Formula; Space group; System; Theory; Remark; Result; lab value
La2P4Pt3Ru; #115; -; r²SCAN; -; bulk elastic modulus 154 GPa; -
tetragonal O3W; #129; [001], [100] shear strain component = +2.25%; optB86b-vdW; -; "E(ε) − E(0) 1.323 meV atom⁻¹; shear stress 1.325 GPa"; -
ClGdO4S; #14; -; r²SCAN; -; "phonon free energy Fph(50 K) 80 meV atom⁻¹; phonon free energy Fph(100 K) 78 meV atom⁻¹; phonon free energy Fph(200 K) 66 meV atom⁻¹; phonon free energy Fph(298 K) 48 meV atom⁻¹; phonon free energy Fph(600 K) -44 meV atom⁻¹; phonon free energy Fph(1000 K) -217 meV atom⁻¹"; -
As2Zn3; #137; -; RPBE; -; E_f -0.14 eV/atom; formation enthalpy -136 kJ/mol
As3GeSe4Y8; #166; -; r²SCAN; -; ρλ product along the least favorable axis 22.3 ×10⁻¹⁶ Ω m²; -
ordered GaAs0.8P0.2; #194; -; r2SCAN+rVV10; -; net magnetization 0.00 Bohr magnetons per atom; -
ZnInGaO4; R3m; Bi on Ga's site, in the growth that favours it most; r2SCAN with HSE06 band edges; further charges may be stable; "formation energy E_f of the defect with charge +1 for a Fermi level at the top of the valence band 0.11 eV; formation energy E_f of the defect with charge 0 for a Fermi level at the top of the valence band 1.63 eV"; -
monoclinic Eu2Mo3O12; -; -; r²SCAN; -; "hole effective density of states (Nv) at room temperature 5e+20 cm⁻³; E(VB) − E(VB−1) in the spin channel of the valence-band maximum 0.00 eV; ΔE to VB top of opposite spin 0.14 eV"; -